Simulation summary

HgCd2MgSe4 (space group Cm, #8) | HSE06@PBE | calculated smallest valence-to-conduction band gap at the same k-point 1.443 eV
GaBNSb (space group Pmn2_1, #31) | PET-MAD-S 1.6 (machine-learned potential) | G_VRH 76.85 GPa | Young's modulus E in the Hill approximation 187.4 GPa | νH 0.219 | longitudinal acoustic velocity (polycrystalline average) 5.926 km/s | vt (polycrystal) 3.554 km/s | Debye temperature (elastic) 477.2 K
Na3SbS3 (space group R3m) | r²SCAN | average electron effective mass 0.67 m0
TlBr (space group P63/mmc) | HSE | calculated E_gap 2.52 eV [observed: TlBr (cubic, Pm-3m): band gap = 2.68 eV (298 K)]
TaAgCl7 (space group P1, #1) | r2SCAN+rVV10 | cell volume per atom 25.2 Å3/atom
cubic diamond (C), under biaxial strain of +0.8% in the (001) plane | PBE0@PBE | calculated E_gap 5.61 eV [observed: unstrained C (diamond, Fd-3m): band gap = 5.6 eV]
TiN, at the lattice parameters of HfN | LDA | B0 118 GPa [observed: unstrained TiN (Fm-3m): bulk modulus = 277 GPa]
AgMg2LiC6 (space group P1, #1) | r²SCAN | D_calc 2.50 g/cm³ | decomposition energy ΔEd (compound minus competing phases) 433 meV per atom | cohesive energy (E_coh) 5.00 eV per atom